| Compound | Space group | System | Method | Remark | Result | experiment |
|---|---|---|---|---|---|---|
| hexagonal intermetallic TiAuZn4 | P6/mmm, no. 191 | - | r2SCAN meta-GGA | - | R at λ = 450 nm 40 %; R at λ = 550 nm 46 %; R at λ = 633 nm 49 %; R at λ = 650 nm 50 % | - |
| trigonal Ga3Se2S | P3m1, no. 156 | under 3 GPa pressure | rev-vdW-DF2 | - | second-order elastic constant C33 74.99 GPa; second-order elastic constant C44 21.27 GPa; polycrystalline Poisson's ratio ν (Hill average) 0.267 | - |
| triclinic barium ruthenium oxide Ba2Ru7O18 (001) | P-1, no. 2 | top layer O, then Ru, from the bulk band edges | r2SCAN meta-GGA | - | surface ionisation energy 5.43 eV | - |
| rhombohedral NiF3 (nickel trifluoride) | R-3, no. 148 | - | r²SCAN+U | - | hydrostatic pressure coefficient of the energy gap 19.8 meV/GPa; calculated band-gap deformation potential dE_g/d ln V -1.06 eV; calculated slope of the minimum direct gap vs. ln(V/V0) 0.17 eV; volume dependence of the magnetic moment, ∂ln m/∂ln V 0.21; bulk modulus −V(∂P/∂V) 53.5 GPa | - |
| monoclinic iron vanadium oxide FeV2O6 | C2/m, no. 12 | - | r²SCAN+U | - | electron effective mass 5.70 m₀ | - |
| Hf2ZnGa | Amm2 | - | PET-OMat-S (machine-learned potential) | - | minimum optical phonon frequency ω_min at the Γ point (imaginary modes negative) 91.55 cm-1 | - |
| InSe(0001) (P-6m2)/hexagonal WS2(0001) interface | - | - | r²SCAN+rVV10 | - | ideal work of separation 0.241 J/m²; minimum atom–atom distance between film and substrate 3.35 Å; interface dipole potential step ΔV 0.0865 eV | - |
| rhombohedral SrNiF6(10-10)/cubic KBr(110) interface | - | - | r²SCAN+rVV10 | - | ideal work of separation 0.537 J/m²; minimum atom–atom distance between film and substrate 2.54 Å; interface dipole potential step ΔV 1.41 eV | - |
| triclinic AlSeCl7 | P1, no. 1 | - | r²SCAN+D3(BJ) | - | minimum optical phonon frequency ω_min at the Γ point (imaginary modes negative) 38.50 cm-1 | - |
| orthorhombic Ni2Si (dinickel silicide) | Pnma, no. 62 | (100) face, treated as non-magnetic | r2SCAN meta-GGA | - | surface energy σ 1.96 J/m² | - |
| tetragonal calcium actinium chromium oxide CaAcCr2O8 | I-4m2, no. 119 | - | r²SCAN+U | - | NN Cr–O separation 1.65 Å; NN Ac–O separation 2.49 Å; NN Ca–O separation 2.49 Å | - |
| GaSn3C3N | Pm | - | r2SCAN meta-GGA | - | minimum optical phonon frequency ω_min at the Γ point (imaginary modes negative) 100.1 cm-1 | - |
| monoclinic BaLiBO3 | C2/m, no. 12 | - | DFT (PBEsol) | - | minimum optical phonon frequency ω_min at the Γ point (imaginary modes negative) -146.2 cm-1; orientationally averaged electronic relative permittivity εr,∞ 3.369; zero-frequency electronic refractive index (directional average) 1.836 | - |
| half-Heusler titanium cobalt antimonide | F-43m, no. 216 | T/K = 600 | r2SCAN meta-GGA | - | median mean free path of heat-carrying phonons 40 nm; median group velocity of heat-carrying phonons 3.1 km s⁻¹; median lifetime of the phonons responsible for heat conduction 11 ps | - |
| triclinic C18H22Br4Hg2S2 | P-1, no. 2 | - | r²SCAN+rVV10 | - | ratio of bulk modulus to shear modulus 3.23; longitudinal wave velocity 2.56 km s⁻¹; speed of sound (transverse waves) 1.20 km s⁻¹; mean acoustic wave velocity 1.35 km s⁻¹; Debye temperature 175 K; minimum lattice thermal conductivity 0.53 W m⁻¹ K⁻¹ | - |
| orthorhombic intermetallic CaNiIn2 | Cmcm, no. 63 | - | r2SCAN meta-GGA | - | calculated VBM–CBM gap 0.00 eV | - |
| tetragonal CuCr2S4 (copper thiochromite) | I4_1/amd, no. 141 | (001) plane strained biaxially by +1% | optB88-vdW | - | magnetic moment 0.72 μB per atom | unstrained CuCr2S4 (spinel, Fd-3m): saturation moment per atom 0.71 μB (approximate value) |
| Sr3Au2In7 | R-3m | - | r2SCAN meta-GGA | - | ΔEf -0.51 eV/atom | - |
| CoCN2 | P63/mmc | - | r2SCAN meta-GGA | - | C11 149 GPa; C12 69.6 GPa; C13 94.9 GPa; C33 437 GPa; C44 19.9 GPa | - |
| trigonal TiP2O6F2 | P-3m1, no. 164 | - | HSE06+D3 | - | V/N 12.9 Å³/atom | - |
| Nd3Si2O8Cl | Pnma | - | HSE06 hybrid DFT | 4f levels left out | calculated VBM–CBM gap 5.94 eV | - |
| cubic cobalt gallium sulfide Co5GaS8 | F-43m, no. 216 | - | r2SCAN meta-GGA | - | V/N 15.4 Å³/atom | - |
| Au2InTe3 | Cc | - | r²SCAN+rVV10 | - | G-modulus 11.8 GPa; Young modulus 33.2 GPa; Poisson coefficient 0.40; crystal density 7.83 g/cm³; bulk modulus −V(∂P/∂V) 56.5 GPa; universal elastic anisotropy (AU) 1.5 | - |
| cubic calcium neodymium oxide Ca3NdO4 | Pm-3m, no. 221 | compare: mixture | RPBE | 4f levels left out | V0 (RPBE) 15.18 Å³/atom; ΔEf (RPBE) -2.636 eV/atom | - |